Computed values

Nb$_{3}$C$_{2}$ (Fddd); G0W0@r2SCAN; inelastic lifetime τ of 2 eV electrons in the G0W0 approximation 8.1 fs; electron IMFP at 2 eV (G0W0) 2.3 nm; electron IMFP at 5 eV (G0W0) 0.4 nm; quasihole lifetime at 2 eV from one-shot GW 6.0 fs; hole λ$_{inel}$ (2 eV, G₀W₀) 1.12 nm